First-principles data

formula; space group; method; result
Hf2Au3; P4/nmm; TM; density of states within about 0.2 eV of the Fermi level 0.360 states/eV per atom
Y3ScP4; Cmmm; r²SCAN; "shear modulus 64.8 GPa; Young's modulus 158 GPa; Poisson ratio 0.21; density 4.12 g/cm³; hydrostatic bulk modulus 92.0 GPa; universal anisotropy index 0.33"
MnCrNb₂; #123; r²SCAN; "interband ε2 (3 eV) 28; interband ε2 (5 eV) 19"
TiS2I2; C2/m; r2SCAN+rVV10; "quadrupole coupling size (I) 502 MHz; highest NQR line (I) 138 MHz"